Simulation summary

K2AlCl4F in P4/mmm by r2SCAN+rVV10 => atomic volume 24.0 Å3/atom
rhombohedral Ca2PI in R-3m, under 4 GPa by DFT-PBEsol => minimum optical phonon frequency ω_min at the Γ point (imaginary modes negative) 95.26 cm⁻¹, lattice thermal conductivity (κ_xx + κ_yy + κ_zz)/3 at room temperature 4.486 W/mK, κ_lat ⊥ c at room temperature 4.863 W/mK, κ_ph ∥ c at room temperature 3.732 W/mK, average κ_L at room temperature (isotopically pure) 4.502 W/mK
tetragonal Sc2B2O5F2 in I-42m by hybrid DFT (HSE06) => calculated VBM–CBM gap 6.47 eV
NaCr2O4 in Pnma by DFT (r2SCAN) => density 4.67 g/cc, decomposition energy ΔE_d (compound minus competing phases) 1 meV/atom, cohesion energy 5.06 eV/atom, DOS at E_F 0.25 per eV per atom
BV2 in P-3m1, on the lattice of CV2 by DFT-PBEsol => ab-plane ρ × λ 7.120 10⁻¹⁶ Ω m², ρλ product along [001] 14.66 10⁻¹⁶ Ω m²
CsCaBr2Cl in Pnma by DFT-PBE => density 3.36 g/cc, decomposition energy ΔE_d (compound minus competing phases) 15 meV/atom, cohesion energy 3.46 eV/atom
Hf2ZrS6 in C2/m, sheet, 1 layer by vdW-DF-C09 => cleavage energy 0.47 J/m^2
LiAgNb2O6 in R3 by DFT (r2SCAN) => formation energy per atom -2.42 eV/atom
Hf5CuSb2 in I4/mcm by DFT (r2SCAN) => magnetization M 0.00 μB/atom
monoclinic ordered NbBr3.5Cl0.5 in Cm by vdW-DF-cx => calculated VBM–CBM gap 0.73 eV
skippenite (Bi2Se2Te) in R-3m, sheet, 3 layers by PBE+D3(BJ) => cleavage energy 0.43 J/m^2
monoclinic HfO2, (010)-oriented surface, 7.8 Å slab by DFT-PBE => surface energy γ 2.44 J/m^2